Calculated properties

crystal  space group  theory  V/N [Å³/atom]
monoclinic V2WO7 (vanadium tungsten oxide)  P21/c  r2SCAN+U+rVV10  11